First-principles data

Sr₂Sc₂O₅ (Pnna)
functional: r²SCAN
unit cell volume (36 atoms): 504.4 Å³

TiRh₇ (Fm3̄m)
functional: r²SCAN
unit cell volume: 441.8 Å³
number of formula units Z: 4

Sr₂MgTe₃ (P3̄m1)
functional: WC
unit cell volume (6 atoms): 196.1 Å³

CaNiAlSi₂ (I4̄m2)
functional: r²SCAN
unit cell volume (10 atoms): 164.0 Å³
volume per atom: 16.40 Å³

K₃ReH₆ (Fm3̄m)
functional: r²SCAN+rVV10
unit cell volume: 610.8 Å³
number of formula units Z: 4

Sr₂Mg(BO₃)₂ (C2/m)
functional: r²SCAN
unit cell volume (Z = 2): 249.5 Å³

MgZrBi (P4/nmm)
functional: r²SCAN+SOC
unit cell volume: 146.2 Å³
number of formula units Z: 2

InS (R-3m)
functional: r²SCAN+D3(BJ)
unit cell volume (hexagonal axes, 12 atoms): 317.9 Å³

CaAg2S2 (I41/amd)
functional: r²SCAN
unit cell volume (20 atoms): 432.6 Å³
volume per atom: 21.63 Å³

CaPd₂P₂ (I4/mmm)
functional: r²SCAN+rVV10
unit cell volume: 164.8 Å³
number of formula units Z: 2

FeCoAl (I4mm)
functional: SevenNet-0 (machine-learned potential)
remark: doubtful: it relaxed to a cell whose proportions differ from the given one's by over 8%
unit cell volume: 70.87 Å³
number of atoms in the cell: 6
volume per atom: 11.81 Å³

V₆GaRh (Pm3̄)
functional: MACE-MPA-0 (machine-learned potential)
unit cell volume: 108.4 Å³
number of atoms in the cell: 8
volume per atom: 13.55 Å³

Zn₃SSeTe (P3m1)
functional: Stillinger-Weber (force field)
unit cell volume (6 atoms): 143.4 Å³

Zn₅S₃SeTe (C222)
functional: GGA-PBEsol
unit cell volume: 854.8 Å³
number of formula units Z: 4
volume per atom: 21.37 Å³

K2AgAuC4 (Pmmm)
functional: HSE06
unit cell volume: 209.1 Å³
number of formula units Z: 1

SnGe₂SSe₂ (Imm2)
functional: r²SCAN
unit cell volume: 290.3 Å³
number of formula units Z: 2
volume per atom: 24.19 Å³

B1 PuSb
functional: LDA
unit cell volume (Z = 4): 225.9 Å³
volume per atom: 28.23 Å³

ZrW4Mo5 (P4/mmm)
functional: MACE-MPA-0 (machine-learned potential)
unit cell volume: 163.7 Å³
number of formula units Z: 1
volume per atom: 16.37 Å³

BaYB₂O₆ (R3̄)
functional: OFR2
unit cell volume (hexagonal axes): 422.4 Å³
number of atoms in the cell: 30
volume per atom: 14.08 Å³

TiMoIr4 (F-43m)
functional: GGA-PBEsol
unit cell volume: 369.7 Å³
number of atoms in the cell: 24

Ca₂PCl (R3̄m)
functional: PET-OMat-S (machine-learned potential)
unit cell volume (hexagonal axes, Z = 3): 310.2 Å³

K₃Nd₄InTe₈ (R3̄m)
functional: r²SCAN+rVV10
unit cell volume (hexagonal axes, Z = 3): 1749 Å³

sulvanite-type Cu₃VSe₄
functional: r²SCANh
unit cell volume (8 atoms): 175.1 Å³

Li₇BiO₆ (R3)
functional: r²SCANh
unit cell volume (hexagonal axes, Z = 3): 405.3 Å³

Y₂HfAs₃ (C2/m)
functional: r²SCAN
unit cell volume (Z = 2): 272.3 Å³
volume per atom: 22.69 Å³

Sr₂AlH₄(BH₄)₂Cl (C222₁)
functional: r²SCAN
unit cell volume (72 atoms): 1010 Å³

CsCu₃Te₂ (C2/m)
functional: r²SCAN+rVV10
unit cell volume: 601.2 Å³
number of formula units Z: 4
volume per atom: 25.05 Å³

W₂Cu₅Pt₇Au₂ (I4̄2m)
functional: PET-OMat-S (machine-learned potential)
unit cell volume (Z = 2): 475.2 Å³

CaNi₉Ag₂ (P6₃/mmc)
functional: GGA-PBE
unit cell volume (Z = 2): 319.2 Å³

TlMgAlBr₇ (P3̄)
functional: r²SCAN+rVV10
unit cell volume: 605.6 Å³
number of formula units Z: 2

Bi₃Ga₅O₁₂ (R3c)
functional: r²SCAN+rVV10
unit cell volume (hexagonal axes, 120 atoms): 1364 Å³

SnMoS4 (P3m1)
functional: vdW-DF
unit cell volume (Z = 1): 137.8 Å³